Simulation summary

1. BaLi2GeO4 (I-42m, no. 121): rigid-ion Morse (force field) unit cell volume 208.4 Å³, number of atoms in the cell 16
2. cubic strontium tin oxide: PBE conventional cell volume 69.52 Å³, number of atoms in the cell 5